DFT results

Q: What does DFT-r2SCAN give for triclinic Bi2O2(SO3) (P1, No. 1)?
A: The compression modulus is 49 GPa.